{"formula": "Ag1 Br5 Ga1 Li1", "sg": "C2/c", "xc": "r2SCAN+rVV10", "hole mass (at 5° from [101]) [m_e]": 1.3, "hole mass (along b) [m_e]": 7.8, "hole mass (at 3° from [10−1]) [m_e]": 16}
{"formula": "In2 O5 V1", "sg": "Pna2_1", "xc": "r2SCAN+U", "hole mass (along c) [m_e]": 3.5, "hole mass (along a) [m_e]": 4.3, "hole mass (along b) [m_e]": 23}